First-principles data

r²SCAN run on BiAlRhO6 (P-31c) finished: rms displacement at 298 K (O, c) = 0.079 Å, rms displacement at 298 K (O, perpendicular to c) = 0.072 Å
r²SCAN run on Zr3GeO (Cmcm) finished: rms displacement at 298 K (Zr, a) = 0.064 Å, rms displacement at 298 K (Zr, b) = 0.064 Å, rms displacement at 298 K (Zr, c) = 0.060 Å, rms displacement at 298 K (Ge, a) = 0.063 Å, rms displacement at 298 K (Ge, b) = 0.072 Å, rms displacement at 298 K (Ge, c) = 0.065 Å